Calculations on CaAl2Si2O7(OH)2·H2O (space group No. 33) with DFT-r2SCAN yield an Al 3p orbital occupancy per atom of 0.7, an occupied Al 3p band center relative to the valence band maximum of -4.08 eV, a H 1s orbital occupancy per atom of 0.4, an occupied H 1s band center relative to the valence band maximum of -6.46 eV, a Si 3p orbital occupancy per atom of 0.9 and an occupied Si 3p band center relative to the valence band maximum of -4.30 eV.
With SevenNet-0 (machine-learned potential), we obtain for Hf2TiTaN (space group P4/mmm) a lowest q = 0 optical phonon frequency ν_opt (minus sign if imaginary) of 37.77 cm⁻¹.